DFT results

Pd6BC (P312, #149) was studied in DFT (PBEsol), where its cell volume V equals 103.0 Å³, its number of atoms in the cell equals 8 and its volume per atom equals 12.87 Å³.
CrNpSe4 (P2/m) was studied in r²SCAN+rVV10, where its volume of the conventional unit cell (Z = 1) equals 150.2 Å³.